NiTeSe in Pmn2<sub>1</sub>, orthorhombic, using the PdTeSe cell parameters
functional: PBEsol+DMFT
electronic heat capacity coefficient γ: 5.349 mJ/(mol K²)

WNi4 in I4/m, -2% uniaxial strain along [100]
functional: PBEsol+DMFT
electronic heat capacity coefficient γ: 14.035 mJ/(mol K²)